r2SCAN+D3(BJ) predicts that W2S3Te (space group Pmn2_1) has a conventional cell volume (12 atoms) of 238.6 Å³ and a volume per atom of 19.88 Å³.

DFT-PBEsol gives Co5Rh2Ni (space group Cm) a conventional cell volume of 183.0 Å³ and a number of formula units Z of 2.